First-principles data

O4 Sr2 Zr1 in Pbam, Zr-site Nb by HSE06 → transition level above valence band (+1/0) 3.72 eV, transition level below conduction band (+1/0) 1.39 eV, transition level above valence band (0/-1) 4.94 eV, transition level below conduction band (0/-1) 0.17 eV
Mn1 Na1 P1 in P4/nmm by r2SCAN → distance to the next valence band of its spin 0.00 eV
Pd3 Se4 Y1 in Pm$\bar{3}$n by r2SCAN+rVV10 → calculated band gap 0.00 eV
Ta1 Ti2 Zn2 in I4/mmm by r2SCAN → field gradient's asymmetry (Zn) 0.01, quadrupole coupling size (Zn) 4.17 MHz, highest NQR line (Zn) 1.25 MHz
La3 O6 Y1 in Ia$\bar{3}$, p-type carriers by HSE06 + spin-orbit coupling → Seebeck coefficient at 300 K (doping 1e+18 per cm³) 549 μV/K, Seebeck coefficient at 300 K (doping 1e+19 per cm³) 353 μV/K, Seebeck coefficient at 300 K (doping 1e+20 per cm³) 174 μV/K, Seebeck coefficient at 300 K (doping 1e+21 per cm³) 59 μV/K
B$_6$As(01$\bar{1}$2) [R$\bar{3}$m]/CuGaS$_2$(101) [I$\bar{4}$2d] heterostructure by r2SCAN+rVV10 with HSE06 band edges → valence offset (film less substrate) -0.407 eV, conduction offset (film less substrate) 0.801 eV
BP(110) [F$\bar{4}$3m]/LaAlO$_3$(10$\bar{1}$4) [R$\bar{3}$c] junction by r2SCAN+rVV10 → work of separation 1.84 J/m², shortest distance across 1.49 Å, interface dipole 1.74 eV
Bi1 Er1 O9 W2 in Pnma by r2SCAN (remark: 4f levels left out) → calculated least direct gap 3.50 eV, calculated band gap with spin-orbit coupling 3.21 eV, calculated least direct gap with spin-orbit coupling 3.41 eV
Ir3 Mo4 Rh2 in C2/m by r2SCAN → states at Fermi level with spin-orbit coupling 0.74 per eV per atom
Cs3VF6 in R-3m by HSE06 → calculated band gap 3.73 eV
O5 Se2 in P2$_1$/c by HSE06 → calculated least direct gap 4.68 eV, calculated band gap with spin-orbit coupling 4.67 eV
Cl18 In2 Nb6 V1 in R$\bar{3}$ by r2SCAN+U → shear modulus 15.3 GPa, Young's modulus 39.5 GPa, Poisson ratio 0.29, density 3.97 g/cm³, hydrostatic bulk modulus 31.4 GPa, universal anisotropy index 1.4